Calculated properties

Calculations on tetragonal manganese ruthenium hydride (Mn3RuH) (P4/mmm) with DFT-r2SCAN yield a crystal density of 7.68 g cm⁻³, a signed distance to the hull of all other phases (positive above) of 74 meV/atom, a cohesive energy Ec of 3.71 eV/atom and an electronic DOS g(EF) of 0.47 per eV per atom.

Calculations on monoclinic Sr2BN2I (P2_1/m) with DFT-r2SCAN yield a stiffness coefficient c46 of -1.2 GPa.

Calculations on tetragonal intermetallic MgAg4Zn3 (P4/mmm) with DFT-r2SCAN yield a B0 of 96 GPa.

Calculations on rhombohedral gallium aluminum chromium oxide (Ga2AlCrO6) (R3) with r2SCAN+U yield a B/G of 1.97, a longitudinal sound velocity vL of 8.50 km s⁻¹, a vt of 4.68 km s⁻¹, a mean acoustic wave velocity of 5.21 km s⁻¹, a TD of 736 K and a minimum lattice thermal conductivity of 2.2 W m⁻¹ K⁻¹.

Calculations on double perovskite Ba2MnMoO6(1 1 0) surface (outermost layer 2 O, subsurface Ba2MnMoO2) with r2SCAN+U yield a surface energy of 0.94 J/m².

With DFT-r2SCAN, we obtain for Sr7GeN6 (Pbcn) a calculated smallest direct gap of 1.68 eV.

Calculations on monoclinic intermetallic Y2Pd3Al9 (C2/c) with DFT-r2SCAN yield a shear modulus μ of 71.4 GPa, an elastic modulus of 177 GPa, a Poisson's ratio ν of 0.24, a crystal density of 5.17 g cm⁻³ and a bulk modulus of 112 GPa.

With r2SCAN+rVV10 with HSE06 band edges, we obtain for hexagonal molybdenum ditelluride (0001) covered by potassium bromate (11-20) a band offset VBM(KBrO3) − VBM(MoTe2) of -2.19 eV and a band offset CBM(KBrO3) − CBM(MoTe2) of 1.38 eV.

With Hartree-Fock, we obtain for orthorhombic sodium copper indium selenide (NaCuIn2Se4) (Aem2) a strong-absorption onset (α = 10 μm⁻¹) of 7.177 eV, a 589 nm reflectivity of 10.25 %, a refractive index at 589 nm of 1.942, a k at 589 nm of 0.000, a refractive index at 193 nm of 2.297 and a k at 193 nm of 0.000.

With TASK, we obtain for cubic ReSSe (F-43m) an effective mass of electrons of 0.44 m0.

Calculations on monoclinic cesium terbium dysprosium telluride (Cs3Tb2DyTe6) (C2/m) with DFT-HSE06 (remark: 4f levels left out) yield a calculated smallest direct gap of 2.52 eV, a calculated Eg (with SOC) of 1.58 eV and a calculated lowest direct bandgap including spin-orbit interaction of 2.38 eV.

With MACE-MPA-0 (machine-learned potential), we obtain for trigonal intermetallic RhAg2Cu3 (P3m1) a cell volume per atom of 14.6 A^3/atom.